orthorhombic Ba₃Ni₂RuIr₃As₆ (space group F222); PBEsol+DMFT; electronic heat capacity coefficient γ: 30.13 mJ/(mol K²)
orthorhombic Ra₂Pd₂Au (space group Cmce); r2SCAN, harmonic, at constant volume; harmonic heat capacity at 298 K by r2SCAN: 123.0 J/(mol K)
orthorhombic Nb₂Pd (100) (space group Fmmm), 3.6 Å film; PBEsol+DMFT; electronic heat capacity coefficient γ: 11.280 mJ/(mol K²)
Rh3Bi2As2 (space group P21/c); r²SCAN; energy above hull: 81 meV/atom; cohesive energy: 4.14 eV/atom; states at Fermi level: 0.61 per eV per atom; unenhanced Sommerfeld coefficient: 10.08 mJ/(mol K²); density: 10.28 g/cm³; formation energy with spin-orbit coupling: -0.302 eV/atom
monoclinic HfTeS (space group C2/m); r2SCAN+rVV10; energy above hull: 36 meV/atom; cohesive energy: 5.45 eV/atom; states at Fermi level: 0.09 per eV per atom; unenhanced Sommerfeld coefficient: 0.66 mJ/(mol K²); density: 6.69 g/cm³; formation energy with spin-orbit coupling: -1.354 eV/atom
rhombohedral Co₂RhIr₃ (space group R3̄m); r²SCAN; energy above hull: 60 meV/atom; cohesive energy: 6.00 eV/atom; states at Fermi level: 1.09 per eV per atom; unenhanced Sommerfeld coefficient: 15.36 mJ/(mol K²); density: 16.67 g/cm³; formation energy with spin-orbit coupling: 0.036 eV/atom
FeGe₂, film, in (100) orientation,, about 9 Å thick, with Sn for the outermost Ge; PBEsol+DMFT; electronic heat capacity coefficient γ: 20.793 mJ/(mol K²)
CrAg3S4 (space group P-43m); PBEsol+DMFT; electronic heat capacity coefficient γ: 52.384 mJ/(mol K²)
hexagonal PrRhSn (space group P6̄2m); r²SCAN; vibrational entropy (50 K): 17.4 J/(mol K); vibrational entropy (100 K): 51.0 J/(mol K); vibrational entropy (200 K): 96.9 J/(mol K); vibrational entropy (298 K): 125.7 J/(mol K); vibrational entropy (600 K): 177.3 J/(mol K); vibrational entropy (1000 K): 215.4 J/(mol K)
tetragonal BaInBi₂ (space group P4/nmm); r2SCAN+rVV10; energy above hull: 75 meV/atom; cohesive energy: 3.06 eV/atom; states at Fermi level: 0.37 per eV per atom; unenhanced Sommerfeld coefficient: 3.44 mJ/(mol K²); density: 7.99 g/cm³; formation energy with spin-orbit coupling: -0.565 eV/atom
tetragonal MnRu₄Al₅ (space group P4/mmm); r²SCAN; energy above hull: 52 meV/atom; cohesive energy: 5.30 eV/atom; states at Fermi level: 0.61 per eV per atom; unenhanced Sommerfeld coefficient: 14.4 mJ/(mol K²); density: 7.32 g/cm³
tetragonal TiO₂ (space group I4₁/amd); a learned potential, harmonic, at constant volume, without any electrons' part, on a structure that the potential relaxed and DFT didn't; harmonic heat capacity at 298 K by a learned potential: 54.6 J/(mol K); vs expt.: TiO2 (phase not stated): heat capacity 56.7 J/(mol K) (298 K)
TiRhAs (space group F-43m); PET-OMAD-S (machine-learned potential); lowest optical phonon at the zone centre (negative if imaginary): 213.0 cm⁻¹; mean linear thermal expansion coefficient at 300 K: 7.385 10⁻⁶/K; mean Grüneisen parameter at 300 K: 1.604; heat capacity at constant pressure at 300 K: 69.78 J/(mol K); entropy at 298.15 K: 86.76 J/(mol K)
orthorhombic Sn₂IrO₆ (space group Pmn2₁); PET-OMat, harmonic, at constant volume, on a structure that the potential relaxed and DFT didn't; harmonic heat capacity at 298 K by a learned potential: 167.4 J/(mol K)
orthorhombic TiCr₂B₄ (space group Immm); r²SCAN; energy above hull: 55 meV/atom; cohesive energy: 5.87 eV/atom; states at Fermi level: 0.50 per eV per atom; unenhanced Sommerfeld coefficient: 8.19 mJ/(mol K²); density: 5.43 g/cm³
monoclinic LaAgIn₃ (space group C2/m); r²SCAN; energy above hull: 85 meV/atom; cohesive energy: 3.19 eV/atom; states at Fermi level: 0.39 per eV per atom; unenhanced Sommerfeld coefficient: 4.65 mJ/(mol K²); density: 7.65 g/cm³
orthorhombic ScCuIn₂ (space group Cmcm); r²SCAN; energy above hull: 58 meV/atom; cohesive energy: 3.51 eV/atom; states at Fermi level: 0.44 per eV per atom; unenhanced Sommerfeld coefficient: 4.16 mJ/(mol K²); density: 7.12 g/cm³
tetragonal Fe₃IrPd₁₂ (space group P4/mmm); r²SCAN; energy above hull: 70 meV/atom; cohesive energy: 4.46 eV/atom; states at Fermi level: 0.69 per eV per atom; unenhanced Sommerfeld coefficient: 25.9 mJ/(mol K²); density: 11.71 g/cm³; formation energy with spin-orbit coupling: -0.074 eV/atom
monoclinic MoPd₆Pt₂ (space group C2/m); r²SCAN; energy above hull: 0.0 meV/atom; cohesive energy: 4.76 eV/atom; states at Fermi level: 0.77 per eV per atom; unenhanced Sommerfeld coefficient: 16.38 mJ/(mol K²); density: 13.88 g/cm³; formation energy with spin-orbit coupling: -0.138 eV/atom
K2Cd2OSe2 (space group C2/m); r2SCAN+rVV10; vibrational entropy (50 K): 43.4 J/(mol K); vibrational entropy (100 K): 114.8 J/(mol K); vibrational entropy (200 K): 214.9 J/(mol K); vibrational entropy (298 K): 280.0 J/(mol K); vibrational entropy (600 K): 398.3 J/(mol K); vibrational entropy (1000 K): 486.5 J/(mol K)
cubic CaLaPb₆ (space group Fm3̄m); GGA-PBEsol; mean linear thermal expansion coefficient at 300 K: 18.93 10⁻⁶/K; mean Grüneisen parameter at 300 K: 1.955; heat capacity at constant pressure at 300 K: 206.72 J/(mol K); entropy at 298.15 K: 426.16 J/(mol K)
tetragonal Y₂CoGa₁₀ (space group I4/mmm); r²SCAN; energy above hull: 32 meV/atom; cohesive energy: 3.58 eV/atom; states at Fermi level: 0.21 per eV per atom; unenhanced Sommerfeld coefficient: 6.5 mJ/(mol K²); density: 6.57 g/cm³
monoclinic CaRhSi₄ (space group C2/m); r²SCAN; energy above hull: 78 meV/atom; cohesive energy: 4.83 eV/atom; states at Fermi level: 0.30 per eV per atom; unenhanced Sommerfeld coefficient: 4.26 mJ/(mol K²); density: 3.98 g/cm³
monoclinic DyFeGe₂ (space group P2₁/m); r²SCAN; energy above hull: 83 meV/atom; states at Fermi level: 0.47 per eV per atom; unenhanced Sommerfeld coefficient: 4.44 mJ/(mol K²); density: 8.33 g/cm³; net moment without 4f moments: 0.00 μB per formula unit